Calculated properties

| compound | symmetry | case | theory | remark | result |
|---|---|---|---|---|---|
| CuCr$_{4}$Se$_{8}$ | F$\bar{4}$3m, #216 | - | r2SCAN | - | shear modulus 25.9 GPa; modulus of elasticity in tension 67.5 GPa; Poisson's ratio (μ) 0.30; crystallographic density D$_{x}$ 5.59 g/cc; hydrostatic bulk modulus 57.5 GPa; universal anisotropic index 0.05 |
| amorphous AlSiSrO$_{x}$ (Al:Si:Sr = 59:33:8) | - | - | r2SCAN+rVV10 | a learned potential made the glass | mean Born charge of Al 2.74 e; mean Born charge of O -1.76 e; mean Born charge of Si 3.12 e; mean Born charge of Sr 2.50 e |
| ordered PdIn$_{0.2}$Al$_{0.8}$ | P4/mmm, #123 | - | r2SCAN | - | mean net atomic charge of Pd from Bader analysis -1.57 e; mean net atomic charge of In from Bader analysis 0.51 e; mean net atomic charge of Al from Bader analysis 1.84 e |
| AgMoO$_{2}$(PO$_{4}$) | P2$_{1}$/c, #14 | - | r2SCAN | - | B/G ratio 2.29; longitudinal sound velocity v$_{L}$ 4.88 km/s; v$_{t}$ 2.56 km/s; Debye velocity 2.87 km/s; Debye temperature 366 K; minimal lattice thermal conductivity (k$_{min}$) 1.0 W/(m K) |
| RbNd$_{2}$CuS$_{4}$ | Cmcm, #63 | - | r2SCAN shifted to the HSE06 gap | - | long-wavelength refractive index 2.37; electronic contribution to the dielectric constant 5.64; n at 589 nm 2.54; long-wavelength birefringence 0.146; birefringence (λ = 589 nm) 0.216; direct absorption onset at α = 1 μm⁻¹ 3.02 eV |
| FeAlTiO$_{5}$ | Cmc2$_{1}$, #36 | - | r2SCAN+U | - | nearest-neighbour Ti–O distance 1.82 Å; nearest-neighbour Al–O distance 1.83 Å; nearest-neighbour Fe–O distance 1.91 Å |
| crystalline Rh$_{3}$Pt/Al$_{2}$O$_{3}$ interface, with 2 O/nm² at the interface | - | - | r2SCAN | a learned potential made the glass | vacuum WF of the gate electrode with the dielectric removed 5.708 eV; unrelaxed W$_{sep}$ 1.424 J m-2 |
| BiHgInS$_{4}$ | Imma, #74 | - | r2SCAN+rVV10 | - | ΔE$_{f}$ -0.48 eV per atom |
| Ba$_{8}$Pt$_{4}$Au | Cm, #8 | - | r2SCAN | - | V/N 45.2 A^3/atom |
| Fe$_{3}$ZnSn$_{2}$ | P6/mmm, #191 | - | r2SCAN | - | shear modulus 58 GPa; modulus of elasticity in tension 148 GPa |
| Ca$_{2}$LaAg$_{2}$Al$_{7}$ | R$\bar{3}$m, #166 | - | r2SCAN-L | doubtful: it includes the strain energy of another functional's geometry | ΔE$_{f}$ -0.38 eV per atom |
| 1T-TaTe$_{2}$ | P$\bar{3}$m1, #164 | - | r2SCAN+D3(BJ) | - | wavenumber of the lowest-lying optical phonon at the Brillouin zone centre (negative if imaginary) 115.8 1/cm |
| CdMg$_{2}$S$_{2}$Se | R3m, #160 | at 4 GPa | evGW0@r2SCAN | - | theoretical direct band gap 3.296 eV |
| Pb(XeF$_{2}$)$_{3}$(PF$_{6}$)$_{2}$ | C2/m, #12 | - | r2SCAN+rVV10 | - | V/N 15.8 A^3/atom |
| SrZrTaIr2 | I-4m2 | - | r2SCAN | - | Sr 4d contribution to N(E$_{F}$) in states per eV per Sr atom 0.38; Zr 4d contribution to N(E$_{F}$) in states per eV per Zr atom 0.68; Ta 5d contribution to N(E$_{F}$) in states per eV per Ta atom 0.91; Ir 5d contribution to N(E$_{F}$) in states per eV per Ir atom 0.21 |
| TlPb$_{5}$Cl$_{11}$ | C2/m, #12 | - | r2SCAN+rVV10 | - | 3p-projected electron count per Cl site in the occupied bands 5.5; occupied Cl 3p band centre relative to the VBM -1.76 eV |
| FeP$_{2}$(001) (Pnnm) on a Zr$_{3}$GeO$_{8}$(101) (I$\bar{4}$2m) substrate | - | - | r2SCAN+rVV10 | - | work of separation W$_{sep}$ 1.87 J m-2; shortest interfacial contact distance 1.68 Å; dipole-induced potential shift at the interface 0.88 eV |
| Rb$_{2}$SrMnF$_{6}$ | Fm$\bar{3}$m, #225 | - | r2SCAN+U | - | nearest-neighbour Mn–F distance 2.11 Å; nearest-neighbour Sr–F distance 2.36 Å; nearest-neighbour Rb–F distance 3.16 Å |
| La$_{3}$Pb$_{2}$Ga | P$\bar{3}$m1, #164 | - | HSE06 | - | wavenumber of the lowest-lying optical phonon at the Brillouin zone centre (negative if imaginary) 38.79 1/cm |
| La$_{3}$RuAl$_{3}$Si$_{2}$ | P$\bar{6}$2m, #189 | - | r2SCAN | - | C$_{abs}$/V of a small sphere in water (400–700 nm) 9.6 μm²/μm³; C$_{abs}$/V of a small sphere in water (700–1350 nm) 3.8 μm²/μm³ |
| In$_{2}$Al$_{5}$P$_{3}$As$_{4}$ | R3m, #160 | - | LDA | doubtful: it includes the strain energy of another functional's geometry | ΔE$_{f}$ -0.42 eV per atom |
| Y$_{4}$Ga$_{2}$Sn$_{5}$ | P2/m, #10 | - | r2SCAN | - | 5s-projected electron count per Sn site in the occupied bands 1.3; occupied Sn 5s band centre relative to E$_{F}$ -7.67 eV; 5p-projected electron count per Sn site in the occupied bands 2.8; occupied Sn 5p band centre relative to E$_{F}$ -2.97 eV |
| Al$_{2}$BPAs$_{2}$ | P3m1, #156 | - | HISS+SOC | - | theoretical electronic band gap 1.35 eV |
| cubic Laves phase ZrW$_{2}$ | - | - | r2SCAN | - | 4d-projected electron count per Zr site in the occupied bands 3.0; occupied Zr 4d band centre relative to E$_{F}$ -1.70 eV; 5d-projected electron count per W site in the occupied bands 5.0; occupied W 5d band centre relative to E$_{F}$ -2.30 eV |